Formula, Space group, Method, Remark, Result
Au3Ge, Pmmn, r2SCAN meta-GGA, -, unit cell volume 148.6 Å³; number of formula units Z 2
LiHf2N3, "Cmcm, #63", r2SCAN meta-GGA, -, unit cell volume 322.6 Å³; number of atoms in the cell 24
WZrS2Te2, "P-6m2, #187", PBE+D3(BJ), -, unit cell volume 129.0 Å³; number of formula units Z 1
InGa4N2As3, "Imm2, #44", PET-OMat-S (machine-learned potential), -, unit cell volume 383.0 Å³; number of atoms in the cell 20
Pt2CuAl, "P4/mmm, #123", EAM (force field), doubtful: it relaxed to a cell whose proportions differ from the given one's by over 8%, unit cell volume (Z = 1) 55.98 Å³
Zn3Mn9O16, "P-4m2, #115", HSE06 hybrid DFT, -, unit cell volume (28 atoms) 305.8 Å³; volume per atom 10.92 Å³
B32 LiIn, -, vdW-DF2, -, unit cell volume 363.4 Å³; number of formula units Z 8
UCuP2, I4/mmm, DFT (PBEsol), -, unit cell volume (16 atoms) 252.1 Å³
Li3Lu3Se5S, "Cm, #8", DFT (PBEsol), -, unit cell volume (24 atoms) 501.5 Å³; volume per atom 20.89 Å³
ScAlO3, "R3c, #161", SevenNet-l3i5+D3(BJ) (machine-learned potential), -, "unit cell volume (hexagonal axes, Z = 6) 295.0 Å³"
Mg3Ni5PdSb3, Imm2, MACE-MPA-0 (machine-learned potential), -, unit cell volume 367.7 Å³; number of atoms in the cell 24
Mo3TlTe3, "P6_3/m, #176", SevenNet-l3i5 (machine-learned potential), -, unit cell volume 381.1 Å³; number of atoms in the cell 14
high tridymite (SiO2), -, DFT (PBE), -, unit cell volume 207.7 Å³; number of atoms in the cell 12
B3N2As, P-6m2, GFN1-xTB (tight binding), -, unit cell volume (Z = 2) 130.9 Å³
CH2ClI, "Pna2_1, #33", PET-MAD-S 1.6+D3(BJ) (machine-learned potential), -, unit cell volume 791.1 Å³; number of formula units Z 8; volume per atom 19.78 Å³
Hf2Zr2TiN5, "Immm, #71", PET-OMat-S (machine-learned potential), -, unit cell volume 230.2 Å³; number of atoms in the cell 20; volume per atom 11.51 Å³
Ca3InN, Pm-3m, DFT (PBEsol), -, unit cell volume 116.3 Å³; number of atoms in the cell 5
Zr5CuIn3, "P6_3/mcm, #193", r2SCAN meta-GGA, -, unit cell volume (18 atoms) 385.7 Å³
Cu2MnTe3, "P2_1/m, #11", r²SCAN+rVV10, -, unit cell volume 281.3 Å³; number of formula units Z 2
MgZnO2, "Pm, #6", MACE-MPA-0 (machine-learned potential), -, unit cell volume 119.0 Å³; number of atoms in the cell 12
AlNbO4, "Cmmm, #65", DFT-LDA, -, unit cell volume 121.0 Å³; number of atoms in the cell 12
In2PBi, "I-42d, #122", r2SCAN meta-GGA, -, unit cell volume (16 atoms) 502.8 Å³
CsKI2F4, "C2/m, #12", r²SCAN+rVV10, -, unit cell volume 403.7 Å³; number of formula units Z 2
Cs3Nb2AsSe11, "Cc, #9", r²SCAN-L, -, unit cell volume (Z = 4) 2224 Å³
Hf4MgC2As, P-6m2, SevenNet-l3i5 (machine-learned potential), -, unit cell volume (Z = 1) 138.0 Å³
HfZr3S8, "I-42m, #121", DFT (PBE), -, unit cell volume 502.5 Å³; number of atoms in the cell 24
Y5Pd2Te, "I4/mcm, #140", r2SCAN meta-GGA, -, unit cell volume (32 atoms) 827.5 Å³
Zn2SSe, "P-4m2, #115", DFT (PBE), -, unit cell volume 86.84 Å³; number of formula units Z 1
L12 Pd3Sn, "Pm-3m, #221", SevenNet-0 (machine-learned potential), -, unit cell volume (Z = 1) 66.28 Å³
GaTe, "Cm, #8", PET-OMAD-S+D3(BJ) (machine-learned potential), -, unit cell volume 222.5 Å³; number of formula units Z 4; volume per atom 27.81 Å³
BiSb3Se4Te2, "Pm, #6", SevenNet-l3i5+D3(BJ) (machine-learned potential), -, unit cell volume 282.4 Å³; number of atoms in the cell 10; volume per atom 28.24 Å³
WC-type ZrTe, -, DFT (PBEsol), -, unit cell volume 46.59 Å³; number of formula units Z 1